| crystal | space group | case | method | volume [Å³/atom] |
|---|---|---|---|---|
| Cs₂LaBiS₄ | P2/m | - | r2SCAN+rVV10 | 31.2 |
| BaSr₂Zn₃O₆ | C2 | P = 1.5 GPa | BEEF-vdW | 16.3 |
| Mg₄LaZn | Pmma | - | DFT (PBEsol) | 23.6 |
| MnRhIr₂ | I4̄m2 | - | DFT (r2SCAN) | 13.9 |